{"formula": "FrSiH3", "sg": "Pnma", "xc": "r2SCAN", "r2SCAN gap without the coupling [eV]": 2.46}
{"formula": "SrCu2O2", "sg": "I41/amd", "xc": "r2SCAN", "bulk modulus [GPa]": 83}